- La-Y-Pd-Ga compound LaYPdGa (Amm2, No. 38): r2SCAN elastic constant C11 99.4 GPa, elastic constant C12 51.0 GPa, elastic constant C13 50.2 GPa, elastic constant C22 84.4 GPa, elastic constant C23 62.1 GPa, elastic constant C33 113 GPa
- scandium hafnium silicide ScHf3Si4 (Pm, No. 6): r2SCAN elastic constant C44 143 GPa, elastic constant C55 91.7 GPa, elastic constant C66 73.6 GPa, elastic constant C15 2.1 GPa, elastic constant C25 1.3 GPa, elastic constant C35 3.3 GPa
- Cr2CoC (Pnma): r2SCAN elastic constant C11 330 GPa, elastic constant C12 121 GPa, elastic constant C13 120 GPa, elastic constant C22 319 GPa, elastic constant C23 63.0 GPa, elastic constant C33 325 GPa
- Sn3PdIrRhLa3 (P-6, No. 174): r2SCAN elastic constant C11 143 GPa, elastic constant C12 64.3 GPa, elastic constant C13 79.3 GPa, elastic constant C33 162 GPa, elastic constant C44 46.5 GPa
- Y-Ag-Ga compound Y2Ag3Ga (Pmm2, No. 25): r2SCAN elastic constant C44 35.9 GPa, elastic constant C55 16.4 GPa, elastic constant C66 26.8 GPa
- Sc (R-3m): r2SCAN elastic constant C11 110 GPa, elastic constant C12 40.8 GPa, elastic constant C13 22.1 GPa, elastic constant C33 115 GPa, elastic constant C44 31.7 GPa, elastic constant C14 6.3 GPa
- barium palladium antimonide BaPdSb (P63/mmc, No. 194): r2SCAN+rVV10 elastic constant C11 106 GPa, elastic constant C12 72.7 GPa, elastic constant C13 29.2 GPa, elastic constant C33 74.9 GPa, elastic constant C44 24.4 GPa
- Fe2Rh3Al (Cmmm): r2SCAN elastic constant C44 118 GPa, elastic constant C55 115 GPa, elastic constant C66 74.9 GPa
- Sn2SeS (Pmn21, No. 31): r2SCAN+rVV10 elastic constant C11 80.6 GPa, elastic constant C12 14.0 GPa, elastic constant C13 32.6 GPa, elastic constant C22 54.4 GPa, elastic constant C23 17.4 GPa, elastic constant C33 36.0 GPa
- ABW-type AlCsSiO4: r2SCAN elastic constant C11 50.8 GPa, elastic constant C12 44.6 GPa, elastic constant C13 39.5 GPa, elastic constant C22 101 GPa, elastic constant C23 23.4 GPa, elastic constant C33 129 GPa
- ZrBaGe2O7 (C2, No. 5): r2SCAN elastic constant C44 77.5 GPa, elastic constant C55 72.0 GPa, elastic constant C66 41.5 GPa, elastic constant C15 -1.3 GPa, elastic constant C25 36.7 GPa, elastic constant C35 18.3 GPa
- Sr-Pd-Sn compound SrPdSn (Pnma, No. 62): r2SCAN elastic constant C11 97.1 GPa, elastic constant C12 28.4 GPa, elastic constant C13 53.9 GPa, elastic constant C22 106 GPa, elastic constant C23 58.5 GPa, elastic constant C33 88.2 GPa